{"formula": "Zr2Ge", "sg": "P4/nmm", "xc": "HSE06", "cell volume V [Å³]": 120.2, "number of formula units Z": 2}
{"formula": "MgAgZn", "sg": "Imma", "xc": "MACE-MPA-0 (machine-learned potential)", "cell volume V [Å³]": 216.6, "number of formula units Z": 4, "volume per atom [Å³]": 18.05}